DFT (r2SCAN) run on CuIn2S4 [Imma] finished: enthalpy of formation = -0.56 eV/atom
DFT (r2SCAN) run on NiTi2Te4 [C2/m, monoclinic] finished: Ni 3d projected DOS at the Fermi level (states/eV per Ni atom) = 0.51, Ti 3d projected DOS at the Fermi level (states/eV per Ti atom) = 0.99, Te 5s projected DOS at the Fermi level (states/eV per Te atom) = 0.013, Te 5p projected DOS at the Fermi level (states/eV per Te atom) = 0.16
r²SCAN+rVV10 shifted to the HSE06 gap run on Ba3Zr2S7 [Cmmm] finished: refractive index n (λ → ∞) = 2.69, electronic part of the relative permittivity (εel) = 7.23, refractive index at 589 nm = 3.24, long-wavelength birefringence = 0.079, birefringence at 589 nm = 0.057, threshold energy for direct absorption of 1 per micrometer = 2.08 eV
DFT (r2SCAN) run on Ba2La3Cr3Ti2O15 [Cmmm, orthorhombic] finished: Néel temperature TN = 207 K, mean-field estimate of the ordering temperature = 409 K, Curie–Weiss temperature = -454 K, magnon band width = 86 meV, maximum magnon velocity = 28 km s⁻¹, spin-wave velocity along the slowest direction = 5.8 km s⁻¹
HSE06 with spin–orbit coupling run on Ti4SnO10 [P-1, triclinic], electrons as charge carriers finished: thermopower at 600 K for a doping level of 1e+18 cm⁻³ = -683 uV/K, thermopower at 600 K for a doping level of 1e+19 cm⁻³ = -485 uV/K, thermopower at 600 K for a doping level of 1e+20 cm⁻³ = -293 uV/K, thermopower at 600 K for a doping level of 1e+21 cm⁻³ = -134 uV/K
r²SCAN+rVV10 run on Sn(110) grown on δ-NbN(100) finished: interfacial work of separation = 1.19 J m⁻², shortest nearest-neighbor distance across the interface = 2.94 Å, contact potential difference V_CPD = 1.44 eV
MACE-MPA-0 (machine-learned potential) run on cubic CaSiO3 perovskite [Pm-3m] finished: Hill shear modulus = 169.8 GPa, polycrystalline Young's modulus (Hill) = 406.9 GPa, elastic stiffness coefficient c11 = 369.2 GPa, elastic stiffness coefficient c12 = 152.3 GPa, elastic stiffness coefficient c44 = 229.4 GPa, Poisson's ratio (Voigt–Reuss–Hill average) = 0.198
DFT (r2SCAN) run on CuInMo2O8 [C2/c, monoclinic] finished: hull distance = 0.0 meV per atom, cohesive energy (E_coh) = 5.22 eV/atom, D_calc = 6.04 g/cm^3
DFT (r2SCAN) run on Mg2RuIr5B2 [P4/mbm, tetragonal] finished: Ru 4d projected DOS at the Fermi level (states/eV per Ru atom) = 0.69, Ir 5d projected DOS at the Fermi level (states/eV per Ir atom) = 0.28, B 2p projected DOS at the Fermi level (states/eV per B atom) = 0.13
DFT (r2SCAN) run on CaCuScSeS2 [Cmcm, orthorhombic] finished: position of the strongest infrared absorption band = 205 cm⁻¹, integrated molar absorption coefficient of the strongest IR band = 1189 km/mol, total infrared intensity = 2987 km/mol, highest polar longitudinal optical phonon frequency = 346 cm⁻¹
DFT (r2SCAN) run on Sc2O [I4_1/amd, tetragonal] finished: D_calc = 3.77 g/cm^3, decomposition energy (negative if stable) = 1 meV per atom, electronic density of states at the Fermi level N(EF) = 0.51 per eV per atom
DFT (PBEsol) run on Ti2Al [Immm, orthorhombic] finished: enthalpy of formation = -0.30 eV/atom